First-principles data

| Compound | Space group | System | Method | Remark | Result |
|---|---|---|---|---|---|
| Hf3AsN3 | #162 | - | HSE06 | - | calculated electronic band gap 0.00 eV |
| BaRu2Ga9 | #191 | - | r2SCAN | - | bare conduction-electron plasma energy E_p 3.64 eV; lowest principal unscreened plasma frequency 3.29 eV; lowest bulk plasmon energy 13.53 eV; solar energy absorption of an opaque layer 46 %; fraction of daylight transmitted by a 10-nm-thick film 19 %; width of the hyperbolic frequency range 0.00 eV |
| K3Tl3ZrO8 | #166 | - | r2SCAN shifted to the HSE06 gap | - | calculated onset–gap separation (E_onset − E_gap) 0.66 eV; direct-transition absorption onset at α = 10 × 10⁴ cm⁻¹ 3.42 eV; optical absorption coefficient for vertical transitions at a wavelength of 589 nm 0.00 per μm; ideal PCE at 0.5 μm absorber thickness (direct transitions only) 5.8 % |
| Bi2TiO5 | Cmc21 | - | LDA | - | formation energy per atom -2.05 eV per atom |
| Ti2CuAg3 | #187 | -0.75% biaxial strain in the (11-20) plane | HSE06 | - | calculated electronic band gap 0.00 eV |
| 1:2 ordered perovskite Ba3MgTa2O9 | - | W_Ta | r2SCAN with HSE06 band edges | further charges may be stable | number of unpaired spins in charge state +1 0.00; number of unpaired spins in charge state 0 1; number of unpaired spins in charge state -1 2; number of unpaired spins in charge state -2 3 |
| Bi4Te3(10-14) [R-3m] on top of MgH2(100) [P42/mnm] | - | - | r2SCAN+rVV10 | - | W_sep 0.35 J/m2; minimum distance across the interface d_min 1.90 Å; interface dipole Δ 0.36 eV |
| CaLaGa3S7 | P21 | F on S's site, site 2a at 0.19 0.0 0.11 | HSE06 | - | (+/-) defect level above the top of the valence band 2.23 eV; (+/-) defect level below the bottom of the conduction band 1.10 eV |
| Rb2TeCl6(111) [Fm-3m]/MoTe2(0001) [P63/mmc] stack | - | - | r2SCAN+rVV10 with HSE06 band edges | - | band offset VBM(Rb2TeCl6) − VBM(MoTe2) -1.47 eV; band offset CBM(Rb2TeCl6) − CBM(MoTe2) 0.399 eV |
| NaTlTeCl6 | #163 | - | r2SCAN+rVV10 | - | E_hull 37 meV per atom; cohesive energy 2.72 eV per atom; density 3.43 g/cm³; formation energy per atom including spin-orbit coupling -1.152 eV per atom |
| SrIn5 | #65 | - | r2SCAN | - | formation energy per atom -0.27 eV per atom |
| SbClF3 | #6 | - | r2SCAN+rVV10 shifted to the HSE06 gap | - | direct-transition absorption onset at α = 1 × 10⁴ cm⁻¹ 4.30 eV; calculated onset–gap separation (E_onset − E_gap) 0.28 eV; direct-transition absorption onset at α = 10 × 10⁴ cm⁻¹ 4.94 eV; optical absorption coefficient for vertical transitions at a wavelength of 589 nm 0.00 per μm; ideal PCE at 0.5 μm absorber thickness (direct transitions only) 0.0 % |